Computed values

Y substituting for Ca (10-fold site) in Ca5Pt2 (P-1) (1 in 20) was studied in HSE (remark: doubtful: it includes the strain energy of another functional's geometry), where its substitution energy equals -0.12 eV. P substituting for S (site 1 of 2) in AuAgS4 (P2/c) (1 in 16) was studied in optB88-vdW (remark: doubtful: it includes the strain energy of another functional's geometry), where its substitution energy equals 0.67 eV. Within HSE, Ni substituting for Cu (next to 3 Al, 3 Co, 1 Cu and 4 Hf) in Hf2CoCu3Al2 (P3m1) (1 in 12) is found to have a substitution energy of -0.82 eV. Within GGA-PBEsol, Pb substituting for Bi in Na2YBiTe4 (P2/m) (1 in 4) is found to have a substitution energy of 0.49 eV. Rh substituting for Co in MoIr2Co (Cmcm) (1 in 8) was studied in LDA (remark: doubtful: it includes the strain energy of another functional's geometry), where its substitution energy equals -0.08 eV. Cd substituting for Mg in Mg2LaZn3 (P6/mmm) (1 in 12) was studied in PET-MAD-S 1.6 (machine-learned potential), where its substitution energy equals -0.11 eV. Mg substituting for In in BaAuIn2Ge (I4mm) (1 in 10) was studied in HSE (remark: doubtful), where its substitution energy equals -0.20 eV. Se substituting for B (9-fold site) in Nb3B4 (C2/m) (1 in 20) was studied in r²SCAN+rVV10, where its substitution energy equals 4.87 eV. Ga substituting for vanadium in zircon-type BiVO4 (1 in 6) was studied in PET-OMAD-S (machine-learned potential), where its substitution energy equals 5.94 eV. Sc substituting for Y (next to 3 As and 3 Te) in Y3AsTe2 (P-3m1) (1 in 12) was studied in GGA-PBEsol, where its substitution energy equals 0.52 eV. Y substituting for vanadium in ilmenite-type CuVO3 (R-3) (1 in 8) was studied in r²SCAN, where its substitution energy equals -1.11 eV. Within r²SCAN+rVV10, W substituting for Mg in Mg2Si (Fm-3m) (1 in 32) (remark: doubtful: it includes the strain energy of another functional's geometry) is found to have a substitution energy of 3.26 eV. Within BEEF-vdW, As substituting for P in TiNi4P2 (P4_2/mnm) (1 in 8) is found to have a substitution energy of 1.02 eV. Within r²SCAN+D3(BJ), N substituting for O (site 8 of 8) in HfNbTi2O8 (Pmm2) (1 in 16) is found to have a substitution energy of 3.03 eV. Pd substituting for Ni in Sc2Ni2O7 (Fd-3m) (1 in 8) was studied in r²SCAN+rVV10, where its substitution energy equals 1.37 eV. Bi substituting for Al in Al6Ge5 (R-3c) (1 in 24) was studied in r²SCAN+rVV10, where its substitution energy equals 1.69 eV. La substituting for Sr (site 2 of 2) in Sr2ZnAl3 (Cm) (1 in 8) was studied in r²SCAN+SOC (remark: doubtful: it includes the strain energy of another functional's geometry), where its substitution energy equals -0.70 eV. Pb substituting for Al (site 3 of 3) in RuNi4Al5 (P4/mmm) (1 in 20) was studied in vdW-DF2, where its substitution energy equals 3.35 eV. Fe substituting for Al (site 4 of 5) in Pt3NiAl5 (P3m1) (1 in 20) was studied in MS-PBEl (remark: doubtful: it includes the strain energy of another functional's geometry), where its substitution energy equals 1.91 eV. Within r²SCAN+SOC, Y substituting for Sr in SrLa2Ag (P4mm) (1 in 8) is found to have a substitution energy of 0.14 eV. Within GGA-PBEsol, Sn substituting for Zn (8-fold site) in BaMg6Zn4 (P-6m2) (1 in 12) is found to have a substitution energy of -0.63 eV. Within r²SCAN+SOC, Si substituting for Sn (site 3 of 3) in ordered Sn0.1875Ge0.8125 (Cm) (1 in 6) (remark: doubtful: it includes the strain energy of another functional's geometry) is found to have a substitution energy of -0.05 eV. Sb substituting for Sn (site 1 of 2) in Ba2AuSn3 (Fmmm) (1 in 12) was studied in PET-OMat-S (machine-learned potential), where its substitution energy equals -0.19 eV. P substituting for O in delafossite CuInO2 (1 in 14) was studied in HSE (remark: doubtful: it includes the strain energy of another functional's geometry), where its substitution energy equals 5.22 eV.